DFT results

When Cd3Zn2SSe4 in Imm2 is calculated with Stillinger-Weber (force field), the volume of the unit cell is 501.2 Å³ and the number of formula units Z is 2.
When silicon carbide in Cmmm is calculated with PBEsol+D3(BJ), the volume of the unit cell is 114.0 Å³ and the number of atoms in the cell is 8.
When VNi2Si in P21/m is calculated with r2SCAN, the volume of the unit cell is 91.55 Å³ and the number of formula units Z is 2.
We ran rMS-RPBEl on LiICl2 in R-3m (remark: doubtful: it relaxed to a cell whose proportions differ from the given one's by over 8%) and found that its volume of the unit cell (hexagonal axes, 12 atoms) is 640.6 Å³.
When Ga6Co5Mn in Cmmm is calculated with r2SCAN (remark: doubtful), the volume of the unit cell is 289.4 Å³ and the number of atoms in the cell is 24.
We ran r2SCAN on Sc2Ba3O5I2 in I4/mmm and found that its volume of the unit cell is 525.4 Å³ and its number of formula units Z is 2.
We ran MS2 on HfN in P63/mmc and found that its volume of the unit cell (4 atoms) is 47.26 Å³ and its volume per atom is 11.81 Å³.
We ran PET-MAD-S 1.6 (machine-learned potential) on GaAl3Rb4Si2Ge2 in Imm2 and found that its volume of the unit cell is 724.5 Å³, its number of formula units Z is 2 and its volume per atom is 30.19 Å³.
When hcp Sc in P63/mmc is calculated with PBE, the volume of the unit cell (2 atoms) is 49.26 Å³.
When Al3Ga2P5 in I-4m2 is calculated with PBEsol, the volume of the unit cell (20 atoms) is 406.6 Å³ and the volume per atom is 20.33 Å³.
When Sr3As2O8 in R-3m is calculated with PBEsol, the volume of the unit cell (hexagonal axes, Z = 3) is 536.4 Å³ and the volume per atom is 13.75 Å³.
We ran r2SCAN+rVV10 on ReBi2O6Cl in P-3m1 and found that its volume of the unit cell is 210.1 Å³, its number of atoms in the cell is 10 and its volume per atom is 21.01 Å³.